First-principles data

Task: estimate the GGA-PBEsol result for Sr2SnSe3 (P-3m1).
Answer: volume of the unit cell (6 atoms) 173.3 Å³

Q: What does r²SCAN give for Ru2Nb2C3 (C2/m)?
A: The volume of the unit cell (Z = 2) is 167.0 Å³ and the volume per atom is 11.93 Å³.

Task: estimate the GGA-PBEsol result for ZrSi2C2Sn (P3m1).
Answer: volume of the unit cell (6 atoms) 93.29 Å³

Task: estimate the r²SCAN result for KCa2CuO2Cl3 (Pmma).
Answer: volume of the unit cell (18 atoms) 354.6 Å³ and volume per atom 19.70 Å³

Task: estimate the r2SCAN+rVV10 result for K3AcSc2Te6 (C2/m).
Answer: volume of the unit cell (Z = 2) 840.0 Å³

Q: What does HSE06+D3(BJ) give for As3P (P-1)?
A: The volume of the unit cell (Z = 2) is 162.4 Å³ and the volume per atom is 20.31 Å³.

Q: What does r²SCAN give for Ce4N2Se3 (Pnma)?
A: The volume of the unit cell is 875.9 Å³, the number of atoms in the cell is 36 and the volume per atom is 24.33 Å³.

Q: What does r²SCAN give for ThWSi2 (Pnma)?
A: The volume of the unit cell (16 atoms) is 304.5 Å³ and the volume per atom is 19.03 Å³.

Q: What does GGA-PBEsol give for Ti2Pd2GaSb (Pmn21) (remark: doubtful: it relaxed to a cell whose proportions differ from the given one's by over 8%)?
A: The volume of the unit cell (Z = 2) is 218.4 Å³.

Task: estimate the PBE+U result for RbCrOF3 (Pbam).
Answer: volume of the unit cell (Z = 4) 403.9 Å³ and volume per atom 16.83 Å³

Task: estimate the GGA-PBE result for ZrCrN2 (P4/mmm).
Answer: volume of the unit cell (4 atoms) 43.70 Å³ and volume per atom 10.92 Å³

Task: estimate the MACE-MPA-0 (machine-learned potential) result for ordered Sn0.5Ge0.5 (Imm2).
Answer: volume of the unit cell 348.7 Å³ and number of atoms in the cell 12

Task: estimate the GFN1-xTB (tight binding) result for BN (P-6m2).
Answer: volume of the unit cell (4 atoms) 36.99 Å³

Task: estimate the r²SCAN result for Pd2PtS (Cmcm).
Answer: volume of the unit cell 255.8 Å³ and number of formula units Z 4

Task: estimate the r²SCAN result for Ba5Ag6 (Cmmm).
Answer: volume of the unit cell 766.9 Å³ and number of formula units Z 2

Q: What does r²SCAN give for Hg2MoO4 (P2/c)?
A: The volume of the unit cell (Z = 2) is 270.8 Å³.